DFT results

We ran rMS-RPBEl on intermetallic Zr2IrRu3 (R-3m, no. 166) (biaxial ε_∥ = -0.75%, (0001) plane) and found that its E_strain is 2.521 meV atom⁻¹ and its average in-plane stress (σ_xx + σ_yy)/2 (tensile > 0) is -3.178 GPa.